DFT results

Formula & Space group & System & Functional & Remark & Result \\
\hline
MgSe2 & Pnnm & on the lattice of MgTe2 & PET-OMAD-S (machine-learned potential) & - & lowest ω$_{opt}$(Γ) (< 0 if imaginary) 57.00 cm⁻¹ \\
ordered Hg$_{0.125}$Cd$_{0.875}$Te & F-43m, no. 216 & $\mathrm{Te_{Hg}}$ & r2SCAN+rVV10 with HSE06 band edges & further charges may be stable & N$_{unpaired}$ (q = +2) 0.00; N$_{unpaired}$ (q = +1) 1; N$_{unpaired}$ (q = 0) 0.00 \\